DFT results

Mg2Ge3O8 (#12)
functional: r²SCAN
G: 64.7 GPa
E-modulus: 171 GPa
Poisson's ratio: 0.32
crystal density: 4.88 g/cm^3
bulk modulus under hydrostatic loading: 158 GPa
A^U: 4.1

U4Zr5C9(10-16) surface (#164)
functional: r²SCAN
surface energy σ: 1.5 J/m2

orthoferrite TmFeO3(121) surface, outermost layer O, subsurface 2 O, O and O, from the bulk band edges
functional: HSE
remark: 4f levels left out
surface electron affinity (EA): 3.6 eV

C12H8Cl2MnN4 (#14)
functional: r2SCAN+rVV10 shifted to the HSE06 gap
refractive index n (λ → ∞): 1.79
high-frequency dielectric constant ε∞: 3.20
n at 589 nm: 1.83
birefringence Δn at long wavelengths: 0.395
birefringence at a wavelength of 589 nm: 0.434
Abbe value: 25

SrLaInO4 (#29), fluorine-for-oxygen substitution, Wyck. 4a, frac. coords. 0.17 0.78 0.08, most defect-favoring growth limit
functional: r2SCAN with HSE06 band edges
remark: further charges may be stable
defect formation energy of the +1 charge state for EF at the valence band edge: -1.89 eV
defect formation energy of the -1 charge state for EF at the valence band edge: 5.48 eV

CaAl2O4 (P63)
functional: r²SCAN
magnetic moment: 0.0 μB/atom

K3Ag3As2 (R-3m)
functional: HSE06 with spin-orbit coupling
calculated energy gap: 1.6 eV

CaSn3Br8 (R-3m)
functional: r2SCAN+rVV10
electric field gradient Vzz at Ca: 0.63 ×10²¹ V/m²
asymmetry parameter of the electric field gradient at Ca: 0.00
Ca NQCC (absolute value): 0.622 MHz
highest Ca NQR frequency: 0.133 MHz
electric field gradient Vzz at Sn: 2.33 ×10²¹ V/m²
asymmetry parameter of the electric field gradient at Sn: 0.08

Fe2Ni (#62)
functional: r²SCAN
partial DOS of Fe 3d states at EF per eV and Fe atom: 0.54
partial DOS of Ni 3d states at EF per eV and Ni atom: 0.48

Co2AgSn4 (R-3m)
functional: r²SCAN
remark: metallic, and in good metals electrons carry most of the heat
bulk/shear modulus ratio: 2.24
longitudinal speed of sound: 4.25 km/s
shear wave velocity: 2.25 km/s
mean sound velocity vm: 2.51 km/s
Debye characteristic temperature: 277 K
minimum lattice thermal conductivity κ_min: 0.67 W m-1 K-1

Hg2As3Cl (#15)
functional: r2SCAN+rVV10
energy above the hull (EAH): 0.0 meV atom⁻¹
E_coh: 2.28 eV atom⁻¹
crystal density: 7.41 g/cm^3
E_form (SOC): -0.288 eV atom⁻¹

TiWN2 (#123)
functional: r²SCAN
G: 128 GPa
E-modulus: 342 GPa